First-principles data

formula	symmetry	method	SC transition temperature (mu star = 0.10) [K]	SC transition temperature (mu star = 0.16) [K]
Sc3Ge2S	Immm	r2SCAN	0.18	0.00
Ti3GaC2	P6_3/mmc	r2SCAN	0.00	0.00